LiLuHf3Si4O16 (P1) by PBE0 -> cell volume V (Z = 1) 268.8 Å³, volume per atom 10.75 Å³